DFT results

| Compound | Functional | Remark | Mass density [g/cm³] | Elastic modulus [GPa] | Average cation CN | Mean bond length ⟨d⟩ [Å] | ΔEf [eV atom⁻¹] |
|---|---|---|---|---|---|---|---|
| amorphous La0.9Al0.1OxNy (N/(N+O) = 0.2) | r2SCAN+rVV10 | a learned potential made the glass | 6.003 | 75.098 | 5.740 | 2.419 | -3.121 |